## Ag2GeS3 (space group Cmc21)
OFR2 results
unit cell volume: 525.1 Å³
number of atoms in the cell: 24
volume per atom: 21.88 Å³

## 1T-niobium disulfide
HSE06+D3(BJ) results
unit cell volume: 53.24 Å³
number of atoms in the cell: 3

## Ga$_2$ZnSiAsP$_3$ (space group Cm)
r2SCAN+D4 results
unit cell volume (Z = 2): 319.1 Å³
volume per atom: 19.94 Å³

## MgCu$_2$O$_4$ (space group Fd$\bar{3}$m)
DFT (r2SCAN) results
unit cell volume: 570.6 Å³
number of formula units Z: 8

## bcc magnesium
DFT-PBEsol results
unit cell volume: 45.07 Å³
number of atoms in the cell: 2

## Fe$_2$RbF$_6$ (space group Fmmm)
r2SCAN+U results
unit cell volume (Z = 4): 520.6 Å³

## β-Pt$_3$Nb
DFT (r2SCAN) results
unit cell volume (Z = 4): 251.4 Å³
volume per atom: 15.71 Å³

## In24Al7SbN32 (space group P1)
r2SCANh results
unit cell volume: 912.0 Å³
number of atoms in the cell: 64
volume per atom: 14.25 Å³